Simulation summary

1. BC8 Ge: GFN1-xTB (tight binding) volume of the conventional unit cell (16 atoms) 361.1 Å³